Calculated properties

r2SCAN with spin–orbit coupling gives TiMnIrGe in F-43m a spin-orbit splitting energy Δ_0 of the valence band of 0.018 eV, a spin splitting ΔE_VB of 19 meV and a spin-orbit-induced spin splitting in the conduction band of 0.00 meV.